Ca2In4SO7 (R3m)
functional: r²SCAN
lowest optical phonon at the zone centre (negative if imaginary): 83.85 cm⁻¹
mean electronic relative permittivity: 4.115
long-wavelength refractive index (mean over directions): 2.029